Computed values

r²SCAN+rVV10 gives Ag3HgCl6 (P21/c) a states at the Fermi level per eV per atom of its element (Ag 4d) of 0.75, a states at the Fermi level per eV per atom of its element (Hg 5d) of 0.051 and a states at the Fermi level per eV per atom of its element (Cl 3p) of 0.51.
HSE06+D3 gives Tl₂BaSe₂ (R3̄m, No. 166) a formation energy of -1.2 eV per atom.
Measurements on unstrained SiP (Cmc21) find a density of 2.4 g/cm³ (powder). rev-vdW-DF2 gives SiP (R3m, No. 160) (+1% uniaxial strain along [1-100]) a lattice constant a of 3.554 Å, a lattice constant c of 22.71 Å, a density of 2.383 g/cm³, a mean distance to the nearest neighbour of 2.282 Å, a shortest distance from Si to its first shell of neighbours of 2.282 Å and a longest distance from Si to its first shell of neighbours of 2.371 Å.
HSE06 predicts that Al in place of Ge or Si at the interface of Ge on Si(111) (1.95×10¹⁴ per cm²) has an energy relative to the main interface site (in place of Si, in the interior of Si) of 0.60 eV, an energy relative to the main interface site (in place of Ge, in the first atomic layer of Ge) of 0.09 eV, an energy relative to the main interface site (in place of Ge, in the second atomic layer of Ge) of 0.00 eV and an energy relative to the main interface site (in place of Ge, in the interior of Ge) of -0.08 eV.
r²SCAN, against HSE06's band edges gives a La atom occupying a Ti lattice site in layered perovskite Sr₂TiO₄ a defect's donor level, below the conduction-band bottom of 2.05 eV, a defect's acceptor level, above the valence-band top of 1.47 eV and a defect's deepest level, from the nearer band edge of 1.47 eV.
r²SCAN+rVV10 predicts that KCuScSe3 (P21/m) has a unscreened plasma energy of free electrons of 1.98 eV, a least unscreened plasma energy over polarisations of 0.26 eV, a lowest plasmon of 15.04 eV, a sunlight absorbed by an opaque piece of 74 %, a daylight through a 10 nm film of 76 % and a width of hyperbolic range of 0.84 eV.
r2SCAN gives the (201̄) face of Mn₄As₃ (C2/m, No. 12) a surface energy of 0.8 J/m².
PBEsol predicts that IrNi₅ (Cmmm, No. 65) has a volume of 11 Å³ per atom.
r2SCAN gives Hf8C5 (R-3m) an absorption of a small sphere in water (400 to 700 nm) of 17 μm²/μm³ and an absorption of a small sphere in water (700 to 1350 nm) of 7.4 μm²/μm³.
HSE06 predicts that electrons in Pr2O2Te (I4/mmm) has a Seebeck coefficient at 300 K (doping 1e+18 per cm³) of -718 μV/K, a Seebeck coefficient at 300 K (doping 1e+19 per cm³) of -520 μV/K, a Seebeck coefficient at 300 K (doping 1e+20 per cm³) of -320 μV/K and a Seebeck coefficient at 300 K (doping 1e+21 per cm³) of -111 μV/K.
DD-r²SCANH with spin-orbit coupling gives YAg₃P₂S₈ (C2/c, No. 15) an excess of the least direct gap over the band gap by DD-r2SCANH of 0.06 eV.
r²SCAN+U gives AgMnSbO₄F₂ (P2₁/c, No. 14) a computed least direct gap of 1.12 eV.
r2SCAN gives Y₃GeS₂ (Immm, No. 71) a shear modulus of 58 GPa and a Young's modulus of 142 GPa.
rVV10 predicts that AuTlBr₄ (C2/m, No. 12) (-0.75% biaxial strain in the (010) plane) has a lowest optical phonon at the zone centre (negative if imaginary) of 36.13 cm⁻¹.
r2SCAN gives a neutral Sr monovacancy in SrV₂O₆ (Pnma, No. 62) (Sr-rich) a change of net moment of 0.0 μB.
r2SCAN predicts that Cs₂Pa₃UO₁₂ (R3̄m, No. 166) has a states at Fermi level with spin-orbit coupling of 0.66 per eV per atom.
r2SCAN predicts that Ag3Zn4Al4 (P-1) has a width of hyperbolic range of 0.00 eV and a mean interband ε2 from 800 to 2500 nm of 61.
r2SCAN gives CoSn-type NiIn a root-mean-square Fermi velocity of 6.50 10⁵ m/s, a plasma frequency along a of 2.96 eV, a plasma frequency along b of 2.96 eV and a plasma frequency along c of 7.88 eV.
r2SCAN predicts that Yb2Cu2O5 (Pna21) has an electron effective mass of 23.00 electron masses.
HSE06 with spin–orbit coupling gives Ga2Te5 (I4/m) a undoped Seebeck coefficient (900 K) of -214 μV/K.
r²SCAN+rVV10 with HSE06 band edges predicts that a F4̄3m CuI(110)/P6₃mc CdS(112̄0) heterostructure has a valence offset (film less substrate) of 1.42 eV and a conduction offset (film less substrate) of 1.78 eV.
r2SCAN predicts that NaAl(SO₄)₂ (C2/m, No. 12) has an elastic constant (C11) of 117 GPa, an elastic constant (C12) of 53.5 GPa, an elastic constant (C13) of 11.6 GPa, an elastic constant (C22) of 232 GPa, an elastic constant (C23) of 26.2 GPa and an elastic constant (C33) of 52.0 GPa.
r²SCAN+rVV10 gives Rb3Ag2PdBr9 (P-3m1) a field gradient Vzz (Ag) of 0.55 ×10²¹ V/m² and a field gradient's asymmetry (Ag) of 0.00.
In experiments on Zn2Fe(PO4)2·4H2O (P21/c), the refractive index is 1.595 (phosphophyllite, at 589 nm, least principal value) and the size of the birefringence is 0.021 (phosphophyllite, at 589 nm). r²SCAN+U shifted to the HSE06 gap predicts that Zn₂Fe(PO₄)₂·4H₂O (P2₁/c, No. 14) has a refractive index at long wavelengths of 1.62, an electronic permittivity of 2.63, a refractive index at 589 nm of 1.63, a birefringence at long wavelengths of 0.033, a birefringence at 589 nm of 0.033 and a Abbe number of 62.